First-principles data

crystal & symmetry & functional & remark & result \\
\hline
monoclinic GdRbCl$_{4}$ & P2/c, No. 13 & r²SCAN+rVV10 & the magnetic order is undecided & net magnetic moment 0.00 μB/formula unit \\
triclinic TiTlK$_{2}$Cl$_{6}$ & P-1, No. 2 & r²SCAN+U+rVV10 & - & net moment per formula unit 1.0 μB \\
tetragonal MnBaP & P4/nmm, No. 129 & optB88-vdW & other calculations of this phase find no net moment & magnetic moment per formula unit 1.54 μB \\
cubic PtPdSc$_{2}$ & Fm-3m, No. 225 & PBE & - & magnetic moment 0.00 μB per formula unit \\
CsLuO2 & P-3m1 & HSE06 & - & magnetic moment 0.00 μB/formula unit \\
hexagonal Mn$_{2}$CuAgO$_{4}$ & P-6m2, No. 187 & PBEsol & not the ground state & total magnetic moment per formula unit 8.00 μB \\
LuTaW2B8 & P6/mmm & r2SCAN & - & total magnetic moment 0.00 μB/formula unit \\
trigonal CrNb$_{2}$Ta$_{3}$C$_{6}$ & P3m1, No. 156 & rSCAN & another spin order may be lower & net moment 2.23 μB/formula unit \\
rhombohedral Sc$_{2}$NbWC$_{3}$H & R-3m, No. 166 & r2SCAN & - & net moment m per formula unit 0.00 Bohr magnetons \\
hexagonal Mn$_{6}$NbP$_{4}$ & P-6m2, No. 187 & LDA & - & total spin moment per formula unit 4.23 μB \\
tetragonal GaVSi$_{2}$ & P4/nmm, No. 129 & r2SCAN & - & total spin moment 0.00 μB/formula unit \\
monoclinic In$_{7}$PdAg$_{8}$Te$_{8}$Se$_{8}$ & C2, No. 5 & r²SCAN+rVV10 & the magnetic order is undecided & net magnetic moment 0.00 μB/formula unit \\
hexagonal GaRh$_{3}$Sb & P-6m2, No. 187 & r2SCAN & - & net magnetic moment 0.00 μB/formula unit \\
V6AlSn & Pm-3 & HSE06 & other calculations of this phase find no net moment & net moment m per formula unit 2.91 Bohr magnetons \\
trigonal Ru$_{2}$Ti & P-3m1, No. 164 & r2SCAN & - & net moment per formula unit 0.00 μB \\
trigonal K$_{2}$BH$_{4}$ & P3m1, No. 156 & r²SCAN+rVV10 & - & net magnetic moment 0.00 μB/formula unit \\
monoclinic ScCuSe$_{2}$ & C2/m, No. 12 & r2SCAN & - & net moment per formula unit 0.00 μB \\
marokite (Mn$_{2}$CaO$_{4}$) & - & vdW-DF2 & in its own antiferromagnetic order & magnetic moment 0.00 μB per formula unit \\
tetragonal NiLaSb$_{2}$ & P4/nmm, No. 129 & r²SCAN+rVV10 & - & total spin moment 0.00 μB/formula unit \\
orthorhombic ThCuCsTe$_{3}$ & Cmcm, No. 63 & r²SCAN+rVV10 & - & magnetic moment per formula unit 0.00 μB \\
SiClF2 & P-1 & r2SCAN & - & total spin moment per formula unit 0.00 μB \\
orthorhombic SnCuNi$_{14}$ & Amm2, No. 38 & r2SCAN & - & total spin moment 8.72 μB per formula unit \\
rhombohedral Co$_{8}$FeHf$_{3}$ & R3m, No. 160 & r2SCAN & - & magnetic moment 12.88 μB per formula unit \\
triclinic cobalt pyrophosphate & P-1, No. 2 & r²SCAN+U & - & magnetic moment 0.00 μB/formula unit \\
trigonal PtNiCo$_{8}$ & P3m1, No. 156 & r2SCAN & another spin order may be lower & net moment per formula unit 15.26 μB \\
rhombohedral ErLiSe$_{2}$ & R-3m, No. 166 & LDA & other calculations of this phase find no net moment & magnetic moment 2.91 μB/formula unit \\
monoclinic GeSi$_{2}$O$_{6}$ & C2/c, No. 15 & r²SCAN+rVV10 & - & total magnetic moment 0.00 μB/formula unit \\
trigonal CoMg$_{17}$O$_{18}$ & P-3m1, No. 164 & r²SCAN+U & the magnetic order is undecided & magnetic moment per formula unit 3.00 μB \\
AgCu₂AsTe₄ & I-42m & r2SCAN & - & net moment 0.00 μB/formula unit \\
rhombohedral Cd$_{3}$Tl$_{2}$Cl$_{8}$ & R-3m, No. 166 & r²SCAN+rVV10 & - & magnetic moment 0.00 μB per formula unit \\
tetragonal Nb$_{5}$Te$_{4}$ & I4/m, No. 87 & r²SCAN+rVV10 & - & total spin moment 0.00 μB per formula unit \\
AlB2-type chromium diboride & - & PBEsol & other calculations of this phase find no net moment & net magnetic moment 0.57 μB per formula unit \\